We ran DFT (PBEsol) on RuCu5Al (R3m) and found that its unit-cell volume (hexagonal axes) is 256.3 Å³ and its number of formula units Z is 3.

When LaCoBC (P4/nmm) is calculated with PET-OMat-S (machine-learned potential), the unit-cell volume (8 atoms) is 109.5 Å³.

We ran TPSS on zinc-blende InN and found that its unit-cell volume (Z = 4) is 128.3 Å³.

When Sc2TaNbGe2 (P-4m2) is calculated with HSE06 hybrid DFT, the unit-cell volume is 113.6 Å³, the number of formula units Z is 1 and the volume per atom is 18.93 Å³.

When KCo2As2 (I4/mmm) is calculated with PET-OMat-S (machine-learned potential), the unit-cell volume is 197.0 Å³, the number of atoms in the cell is 10 and the volume per atom is 19.70 Å³.

We ran PET-MAD-S 1.6+D3(BJ) (machine-learned potential) on Ca3AsBrCl2 (P4/mmm) and found that its unit-cell volume (7 atoms) is 192.3 Å³.

When ZrCl2I2 (C2/c) is calculated with r²SCAN+D3(BJ), the unit-cell volume (Z = 4) is 696.2 Å³.

We ran DFT (PBEsol) on RhNiAgAl3 (Amm2) and found that its unit-cell volume (12 atoms) is 162.5 Å³.

We ran SCAN+rVV10 on YAgS2 (P3m1) and found that its unit-cell volume is 91.71 Å³ and its number of formula units Z is 1.

We ran r²SCAN+U+rVV10 on Rb2CuBr2Cl2 (Cmce) and found that its unit-cell volume (Z = 4) is 827.1 Å³.

We ran r2SCAN meta-GGA on Al12CoNi2 (C2/m) and found that its unit-cell volume is 449.3 Å³, its number of formula units Z is 2 and its volume per atom is 14.98 Å³.

We ran DFT (PBE) on Ti2PtPdSi4 (Pm) and found that its unit-cell volume is 125.7 Å³, its number of atoms in the cell is 8 and its volume per atom is 15.71 Å³.

When LiInGeSe4 (I-4) is calculated with r²SCAN+rVV10, the unit-cell volume (14 atoms) is 374.4 Å³.

We ran r2SCAN meta-GGA on ScHf2Pd3 (P4/mmm) and found that its unit-cell volume (6 atoms) is 109.1 Å³.

We ran r2SCAN meta-GGA on La2MgSb2 (P4/mbm) and found that its unit-cell volume (Z = 2) is 306.0 Å³.

When Nb4C2PCl2 (R3m) is calculated with r²SCAN+rVV10, the unit-cell volume (hexagonal axes, Z = 3) is 414.7 Å³.

When Cd8Te7S (F-43m) is calculated with r²SCAN+rVV10, the unit-cell volume (64 atoms) is 2132 Å³.

When Ca3Sc2Ge3O12 (Ia-3d) is calculated with r2SCAN meta-GGA, the unit-cell volume is 1958 Å³ and the number of formula units Z is 8.

When Sn3Si (P-4m2) is calculated with GFN1-xTB (tight binding), the unit-cell volume is 122.5 Å³, the number of formula units Z is 1 and the volume per atom is 30.64 Å³.

When Cu3PS4 (Pm) is calculated with DFT-LDA, the unit-cell volume (Z = 1) is 133.0 Å³.

When Cs2LiSb (Cmcm) is calculated with DFT (PBEsol), the unit-cell volume is 668.5 Å³ and the number of atoms in the cell is 16.

When BaSr3Mg2SbAs3 (Cm) is calculated with HSE06 hybrid DFT, the unit-cell volume (20 atoms) is 625.6 Å³.

When Ni2PdIn2 (P3m1) is calculated with r2SCAN meta-GGA, the unit-cell volume (Z = 1) is 81.88 Å³ and the volume per atom is 16.38 Å³.

We ran DFT-LDA on TiTaWPt (F-43m) and found that its unit-cell volume is 247.6 Å³ and its number of formula units Z is 4.

We ran r²SCAN+rVV10 on Na2PdCl4 (C2/m) and found that its unit-cell volume (Z = 2) is 325.2 Å³ and its volume per atom is 23.23 Å³.

We ran DFT (PBEsol) on HgAlW2O8 (C2/c) and found that its unit-cell volume is 551.0 Å³ and its number of formula units Z is 4.

We ran r2SCAN meta-GGA on Rh2CuAl3 (P-3m1) and found that its unit-cell volume is 79.17 Å³, its number of atoms in the cell is 6 and its volume per atom is 13.20 Å³.

When elpasolite Cs2KCoF6 is calculated with r2SCAN meta-GGA, the unit-cell volume is 725.5 Å³ and the number of atoms in the cell is 40.

When TaTiWMo (Pmmn) is calculated with EAM (force field), the unit-cell volume (8 atoms) is 134.0 Å³.

We ran optPBE-vdW on CdPb4Se5 (I4/mmm) and found that its unit-cell volume is 587.2 Å³ and its number of atoms in the cell is 20.

We ran r2SCAN meta-GGA on Hf2MoIr (Fm-3m) and found that its unit-cell volume is 278.4 Å³ and its number of formula units Z is 4.

When ZnZrO3 (R3c) is calculated with DFT (PBEsol), the unit-cell volume (hexagonal axes) is 347.3 Å³ and the number of formula units Z is 6.